{"formula": "LaNi₂SbAs", "sg": "Cmcm", "xc": "HSE06", "mean atomic volume [Å³/atom]": 18.6}
{"formula": "Sr₃MgGeN₄", "sg": "Pnna", "xc": "r²SCAN", "Sr phonon band center [cm^-1]": 133, "Mg phonon band center [cm^-1]": 344, "Ge phonon band center [cm^-1]": 260, "N phonon band center [cm^-1]": 431}
{"formula": "Mo-Co-Ni compound MoCoNi₃", "sg": "Cm", "xc": "r²SCAN", "mean atomic volume [Å³/atom]": 11.4}
{"formula": "cesium lanthanum titanium oxide Cs₂La₂Ti₃O₁₀", "sg": "Fmm2", "xc": "r²SCAN", "energy above the convex hull [meV per atom]": 3, "E_coh [eV atom⁻¹]": 6.32, "ρ_calc [g/cc]": 5.67}
{"formula": "Sr5Al2Sb6", "sg": "Pnma", "case": "Sn on Sb's site, site 4c at 0.5 0.25 0.91, in the growth that favours it most", "xc": "r2SCAN+rVV10 with HSE06 band edges", "midgap formation energy [eV]": 0.57}
{"formula": "Ca-Cr-Al compound Ca₂CrAl₃", "sg": "P6₃/mmc", "xc": "r²SCAN", "magnitude of C_Q(Cr) [MHz]": 3.20, "highest ν_NQR(Cr) [MHz]": 1.73, "electric field gradient V_zz at Al [×10²¹ V/m²]": -1.86, "magnitude of C_Q(Al) [MHz]": 6.60, "highest ν_NQR(Al) [MHz]": 1.96}
{"formula": "YbMnSi₂O₇", "sg": "C2", "xc": "r2SCAN+U", "average partial charge on ytterbium by Bader partitioning [e]": 2.24, "average partial charge on manganese by Bader partitioning [e]": 1.93, "average partial charge on silicon by Bader partitioning [e]": 3.32, "average partial charge on oxygen by Bader partitioning [e]": -1.54}
{"formula": "Zn₂TeSe", "sg": "R3m", "case": "V_Te", "xc": "r2SCAN+rVV10 with HSE06 band edges", "(+2/0) charge transition level above the VBM [eV]": 0.54, "(+2/0) charge transition level below the CBM [eV]": 1.00, "(0/-2) charge transition level above the VBM [eV]": 1.49, "(0/-2) charge transition level below the CBM [eV]": 0.05}